According to r2SCAN, the Al_Si + Si_Al antisite pair in Co3Al3Si4 (cobalt aluminum silicide) (Im-3m, cubic) (charge: 0) has a formation energy of a close antisite pair of 0.17 eV. According to r2SCAN, the Ba_In + In_Ba antisite pair in Ba3In(BO3)3 (R-3, rhombohedral) (charge: 0) has a formation energy of a close antisite pair of 1.77 eV.